First-principles data

| Formula | Space group | Method | Result |
|---|---|---|---|
| rhombohedral HgCaF2I2 | No. 166 | DFT (PBE) | conventional cell volume (hexagonal axes) 662.9 Å³; number of formula units Z 3 |
| SnSiTe3 | P-31m | rVV10 | conventional cell volume (10 atoms) 324.6 Å³; volume per atom 32.46 Å³ |
| hexagonal molybdenum arsenide (MoAs) | No. 194 | PET-MAD-S 1.6 (machine-learned potential) | cell volume V 129.8 Å³; number of formula units Z 4 |
| tetragonal In3AgSb2Te2 | No. 115 | HSEsol | volume of the conventional unit cell 267.4 Å³; number of atoms in the cell 8 |
| orthorhombic intermetallic OsPt2 | No. 71 | DFT (PBE) | volume of the conventional unit cell (6 atoms) 90.47 Å³ |
| LaCdSi | Cmcm | r2SCAN-L | unit-cell volume 300.2 Å³; number of formula units Z 4; volume per atom 25.02 Å³ |
| orthorhombic Be12Sb4O21 | No. 44 | DFT (r2SCAN) | cell volume 680.8 Å³; number of formula units Z 2; volume per atom 9.200 Å³ |
| triclinic PbSnMg2PAs3 | No. 1 | hybrid DFT (HSE06) | cell volume (8 atoms) 221.3 Å³ |
| cubic magnesium beryllium sulfide (Mg3BeS4) | No. 215 | DFT (r2SCAN) | cell volume V 163.2 Å³; number of atoms in the cell 8 |
| orthorhombic intermetallic Co2Ag3Cu3 | No. 38 | EAM (force field) | cell volume V (Z = 2) 223.2 Å³; volume per atom 13.95 Å³ |
| monoclinic zirconium titanium oxide (ZrTiO4) | No. 12 | rigid-ion Morse (force field) | unit cell volume (24 atoms) 312.2 Å³ |
| rhombohedral H3SBr | No. 160 | rev-vdW-DF2 | unit cell volume (hexagonal axes, Z = 3) 227.6 Å³ |
| triclinic tin platinum telluride (SnPtTe4) | No. 2 | r2SCAN+rVV10 | volume of the unit cell 174.4 Å³; number of formula units Z 1 |
| monoclinic Ta16CsTe3Se5 | No. 8 | r2SCAN+rVV10 | volume of the unit cell (50 atoms) 1213 Å³ |
| zinc-blende AlP | No. 216 | DFT (PBEsol) | unit cell volume 163.4 Å³; number of formula units Z 4 |
| trigonal BeSrSbH | No. 156 | DFT (r2SCAN) | unit-cell volume 76.69 Å³; number of atoms in the cell 4 |
| TaMnSi | P-62m | DFT (r2SCAN) | cell volume V (9 atoms) 126.4 Å³ |
| monoclinic CdSbI | No. 11 | optB88-vdW | unit cell volume (6 atoms) 243.1 Å³ |
| WN | P63mc | OFR2 | cell volume (Z = 8) 162.1 Å³ |
| hexagonal Ni6Ge2P | No. 189 | DFT (r2SCAN) | unit cell volume (9 atoms) 103.1 Å³; volume per atom 11.46 Å³ |
| Sc3Au3Zn2Sn | Amm2 | DFT (PBEsol) | cell volume V 331.7 Å³; number of atoms in the cell 18 |
| tetragonal indium gallium aluminum antimonide (InGa2AlSb4) | No. 111 | r2SCAN+rVV10 | unit cell volume 241.8 Å³; number of atoms in the cell 8; volume per atom 30.22 Å³ |
| orthorhombic Ti4ZrHfSc2Sb4 | No. 38 | hybrid DFT (HSE06) | volume of the unit cell 488.9 Å³; number of atoms in the cell 24 |
| monoclinic zirconium tantalum carbide (ZrTaC) | No. 12 | DFT (PBEsol) | unit-cell volume (12 atoms) 181.0 Å³; volume per atom 15.09 Å³ |
| rhombohedral intermetallic NiCu3 | No. 166 | SevenNet-0 (machine-learned potential) | unit cell volume (hexagonal axes, 12 atoms) 137.5 Å³ |
| monoclinic scandium aluminum nitride (ScAl3N4) | No. 8 | PET-MAD-S 1.6 (machine-learned potential) | cell volume 181.9 Å³; number of formula units Z 2; volume per atom 11.37 Å³ |
| orthorhombic platinum telluride (PtTe2) | No. 62 | rev-vdW-DF2 | unit cell volume 304.3 Å³; number of formula units Z 4 |
| La4Si3O12 | R-3m | DFT (r2SCAN) | unit cell volume (hexagonal axes) 618.8 Å³; number of formula units Z 3 |
| hexagonal scandium cobalt antimonide (Sc6CoSb2) | No. 189 | DFT (r2SCAN) | cell volume 197.3 Å³; number of formula units Z 1; volume per atom 21.92 Å³ |
| wurtzite AlN | P63mc | rSCAN | cell volume 41.37 Å³; number of formula units Z 2; volume per atom 10.34 Å³ |
| trigonal beryllium manganese oxide (BeMn2O8) | No. 164 | rVV10 | cell volume V (11 atoms) 138.8 Å³ |
| monoclinic SiO2 | No. 15 | MACE-MPA-0 (machine-learned potential) | cell volume 378.6 Å³; number of atoms in the cell 24 |